Formula, Symmetry, Method, Result
Ag2Y2SeSTe2, "Cm, no. 8", r2SCAN meta-GGA, unit cell volume 425.0 Å³; number of formula units Z 2; volume per atom 26.56 Å³
NiSr2TeO6, "P-1, no. 2", r2SCAN meta-GGA, unit cell volume 123.6 Å³; number of formula units Z 1
Sc4CoGa12, Im-3m, r2SCAN meta-GGA, unit cell volume 559.0 Å³; number of atoms in the cell 34
Mg4YKSe6, "P-3m1, no. 164", r2SCAN meta-GGA, unit cell volume 327.2 Å³; number of formula units Z 1
Ba3Rh3Tl, Cmcm, r2SCAN meta-GGA, unit cell volume (Z = 4) 773.4 Å³; volume per atom 27.62 Å³
BeCd4S5, "I-4m2, no. 119", SevenNet-l3i5 (machine-learned potential), unit cell volume (Z = 2) 470.2 Å³
Ni4Co3Si4, "P3m1, no. 156", MACE-MPA-0 (machine-learned potential), unit cell volume 125.8 Å³; number of formula units Z 1
Ir2YP, "I41/amd, no. 141", DFT (PBEsol), unit cell volume (32 atoms) 542.7 Å³